[r2SCAN] BaCoAl4 in Pmma: magnetic moment per formula unit = 0.00 μB
[LDA] NbAgCo4 in F-43m (remark: doubtful): total spin moment = 1.20 μB per formula unit
[r2SCAN] SrTiN2 in P2_1/c: net magnetic moment = 0.00 μB per formula unit
[r²SCAN+U] CrHfNbO6 in P42nm: magnetic moment per formula unit = 0.00 μB
[r²SCAN+U] CaCo6O12 in P-1: total spin moment per formula unit = 0.00 μB
[PBE] Fe2Co2Pt in I4mm (remark: another spin order may be lower): total magnetic moment = 9.17 μB per formula unit
[WC] Fe2ZnSi in P4/mmm (remark: another spin order may be lower): magnetic moment = 1.36 μB per formula unit
[rMS-RPBEl] manganese disulfide (MnS2) in R-3m (remark: other calculations of this phase find no net moment): net moment per formula unit = 3.00 μB
[r2SCAN] Ca2GdRuO6 in Pc: net magnetic moment = 0.00 μB/formula unit
[r2SCAN] CuCo2O3(OH) in P2_1/m: total magnetic moment per formula unit = 0.00 μB
[r2SCAN] RbLa2Ti2NbO10 in P4mm: total magnetic moment per formula unit = 0.00 μB
[r2SCAN] RbZn4SbAs2 in P4/mmm: net magnetic moment = 0.00 μB/formula unit